Simulation summary

Sc-Co-Cu compound Sc4CoCu [P4/mmm] / DFT-r2SCAN / magnetization M: 0.00 Bohr magnetons per atom
Hf2TiC3 [P-3m1] / DFT-r2SCAN / ΔEf: -1.01 eV atom⁻¹
crystalline VN on a-ZrO2, interfacial oxygen 2 nm⁻² / DFT-r2SCAN (remark: a learned potential made the glass) / work function Φ of the detached electrode: 4.868 eV / W_sep (unrelaxed): 3.387 J/m²
Au4BiSb (gold bismuth antimonide) [Amm2] / DFT-r2SCAN / antimony 5s occupation number per atom: 1.8 / barycentre of the filled part of the Sb 5s band referenced to the Fermi energy: -9.44 eV / antimony 5p occupation number per atom: 3.5 / barycentre of the filled part of the Sb 5p band referenced to the Fermi energy: -3.99 eV